Computed values

[Boltzmann equation in PET-MAD, on a structure that the potential relaxed and DFT didn't] YSc2Ga3O9 (#185), temperature: 300: relative coherence contribution to the lattice thermal conductivity at room temperature (BTE, machine-learned potential) = 5.99 %, 4-phonon scattering normalised by total scattering for heat-transporting modes at room temperature (phonon Boltzmann equation, MLFF) = 4.0 %, MLIP-BTE mean free path Λ_50 at 50% thermal conductivity accumulation at room temperature = 61.6 nm, 300 K lattice thermal conductivity (LTC) along a from the Peierls–Boltzmann equation using a machine-learned potential = 9.19 W/(m K), lattice thermal conductivity κ_b at room temperature from BTE calculations with an ML potential = 9.19 W/(m K), lattice contribution to the c-axis thermal conductivity at room temperature from Boltzmann transport theory with a machine learning potential (MLP) = 11.27 W/(m K)
[Boltzmann equation in PET-MAD, on a structure that the potential relaxed and DFT didn't] BaMg2Si2O7 (#15), temperature: 300: relative coherence contribution to the lattice thermal conductivity at room temperature (BTE, machine-learned potential) = 34.58 %, 4-phonon scattering normalised by total scattering for heat-transporting modes at room temperature (phonon Boltzmann equation, MLFF) = 7.3 %, MLIP-BTE mean free path Λ_50 at 50% thermal conductivity accumulation at room temperature = 23.3 nm, 300 K lattice thermal conductivity (LTC) along a from the Peierls–Boltzmann equation using a machine-learned potential = 1.52 W/(m K), lattice thermal conductivity κ_b at room temperature from BTE calculations with an ML potential = 2.07 W/(m K), lattice contribution to the c-axis thermal conductivity at room temperature from Boltzmann transport theory with a machine learning potential (MLP) = 2.17 W/(m K)
[Boltzmann equation in PET-MAD, on a structure that the potential relaxed and DFT didn't] tristrontium tellurate (Sr3TeO6) (#88), temperature: 300: relative coherence contribution to the lattice thermal conductivity at room temperature (BTE, machine-learned potential) = 72.51 %, 4-phonon scattering normalised by total scattering for heat-transporting modes at room temperature (phonon Boltzmann equation, MLFF) = 11.3 %, MLIP-BTE mean free path Λ_50 at 50% thermal conductivity accumulation at room temperature = 1.2 nm, 300 K lattice thermal conductivity (LTC) along a from the Peierls–Boltzmann equation using a machine-learned potential = 0.77 W/(m K), lattice thermal conductivity κ_b at room temperature from BTE calculations with an ML potential = 0.59 W/(m K), lattice contribution to the c-axis thermal conductivity at room temperature from Boltzmann transport theory with a machine learning potential (MLP) = 0.79 W/(m K)
[Boltzmann equation in PET-MAD, on a structure that the potential relaxed and DFT didn't] TiGe3O8 (Cmmm), temperature: 300: relative coherence contribution to the lattice thermal conductivity at room temperature (BTE, machine-learned potential) = 2.22 %, 4-phonon scattering normalised by total scattering for heat-transporting modes at room temperature (phonon Boltzmann equation, MLFF) = 3.2 %, MLIP-BTE mean free path Λ_50 at 50% thermal conductivity accumulation at room temperature = 44.9 nm, 300 K lattice thermal conductivity (LTC) along a from the Peierls–Boltzmann equation using a machine-learned potential = 21.56 W/(m K), lattice thermal conductivity κ_b at room temperature from BTE calculations with an ML potential = 22.90 W/(m K), lattice contribution to the c-axis thermal conductivity at room temperature from Boltzmann transport theory with a machine learning potential (MLP) = 31.60 W/(m K)
[Boltzmann equation in PET-MAD, on a structure that the potential relaxed and DFT didn't] HfW3O8 (P3m1), temperature: 300: relative coherence contribution to the lattice thermal conductivity at room temperature (BTE, machine-learned potential) = 1.25 %, 4-phonon scattering normalised by total scattering for heat-transporting modes at room temperature (phonon Boltzmann equation, MLFF) = 2.7 %, MLIP-BTE mean free path Λ_50 at 50% thermal conductivity accumulation at room temperature = 80.3 nm, 300 K lattice thermal conductivity (LTC) along a from the Peierls–Boltzmann equation using a machine-learned potential = 15.97 W/(m K), lattice thermal conductivity κ_b at room temperature from BTE calculations with an ML potential = 15.97 W/(m K), lattice contribution to the c-axis thermal conductivity at room temperature from Boltzmann transport theory with a machine learning potential (MLP) = 11.30 W/(m K)
[Boltzmann equation in PET-MAD, on a structure that the potential relaxed and DFT didn't] BaBiCuTe3 (#62), temperature: 300: relative coherence contribution to the lattice thermal conductivity at room temperature (BTE, machine-learned potential) = 23.72 %, 4-phonon scattering normalised by total scattering for heat-transporting modes at room temperature (phonon Boltzmann equation, MLFF) = 8.1 %, MLIP-BTE mean free path Λ_50 at 50% thermal conductivity accumulation at room temperature = 12.6 nm, 300 K lattice thermal conductivity (LTC) along a from the Peierls–Boltzmann equation using a machine-learned potential = 0.55 W/(m K), lattice thermal conductivity κ_b at room temperature from BTE calculations with an ML potential = 1.06 W/(m K), lattice contribution to the c-axis thermal conductivity at room temperature from Boltzmann transport theory with a machine learning potential (MLP) = 0.43 W/(m K)
[Boltzmann equation in PET-MAD, on a structure that the potential relaxed and DFT didn't] yttrium oxide sulfide (Y2O2S) (#194), temperature: 300: relative coherence contribution to the lattice thermal conductivity at room temperature (BTE, machine-learned potential) = 1.28 %, 4-phonon scattering normalised by total scattering for heat-transporting modes at room temperature (phonon Boltzmann equation, MLFF) = 3.0 %, MLIP-BTE mean free path Λ_50 at 50% thermal conductivity accumulation at room temperature = 31.5 nm, 300 K lattice thermal conductivity (LTC) along a from the Peierls–Boltzmann equation using a machine-learned potential = 14.62 W/(m K), lattice thermal conductivity κ_b at room temperature from BTE calculations with an ML potential = 14.62 W/(m K), lattice contribution to the c-axis thermal conductivity at room temperature from Boltzmann transport theory with a machine learning potential (MLP) = 9.29 W/(m K)
[Boltzmann equation in PET-MAD, on a structure that the potential relaxed and DFT didn't] CaPd3O4 (#223), temperature: 300: relative coherence contribution to the lattice thermal conductivity at room temperature (BTE, machine-learned potential) = 4.00 %, 4-phonon scattering normalised by total scattering for heat-transporting modes at room temperature (phonon Boltzmann equation, MLFF) = 10.0 %, MLIP-BTE mean free path Λ_50 at 50% thermal conductivity accumulation at room temperature = 33.8 nm, 300 K lattice thermal conductivity (LTC) along a from the Peierls–Boltzmann equation using a machine-learned potential = 11.14 W/(m K), lattice thermal conductivity κ_b at room temperature from BTE calculations with an ML potential = 11.14 W/(m K), lattice contribution to the c-axis thermal conductivity at room temperature from Boltzmann transport theory with a machine learning potential (MLP) = 11.14 W/(m K)
[Boltzmann equation in PET-OMat, on a structure that the potential relaxed and DFT didn't] SnV6O8F6 (#12), temperature: 300: relative coherence contribution to the lattice thermal conductivity at room temperature (BTE, machine-learned potential) = 5.12 %, 4-phonon scattering normalised by total scattering for heat-transporting modes at room temperature (phonon Boltzmann equation, MLFF) = 4.6 %, MLIP-BTE mean free path Λ_50 at 50% thermal conductivity accumulation at room temperature = 19.7 nm, 300 K lattice thermal conductivity (LTC) along a from the Peierls–Boltzmann equation using a machine-learned potential = 4.12 W/(m K), lattice thermal conductivity κ_b at room temperature from BTE calculations with an ML potential = 17.32 W/(m K), lattice contribution to the c-axis thermal conductivity at room temperature from Boltzmann transport theory with a machine learning potential (MLP) = 4.25 W/(m K)
[Boltzmann equation in PET-MAD, on a structure that the potential relaxed and DFT didn't] AgZnInSe3 (#8), temperature: 300: relative coherence contribution to the lattice thermal conductivity at room temperature (BTE, machine-learned potential) = 5.84 %, 4-phonon scattering normalised by total scattering for heat-transporting modes at room temperature (phonon Boltzmann equation, MLFF) = 28.2 %, MLIP-BTE mean free path Λ_50 at 50% thermal conductivity accumulation at room temperature = 35.3 nm, 300 K lattice thermal conductivity (LTC) along a from the Peierls–Boltzmann equation using a machine-learned potential = 1.60 W/(m K), lattice thermal conductivity κ_b at room temperature from BTE calculations with an ML potential = 1.84 W/(m K), lattice contribution to the c-axis thermal conductivity at room temperature from Boltzmann transport theory with a machine learning potential (MLP) = 1.64 W/(m K)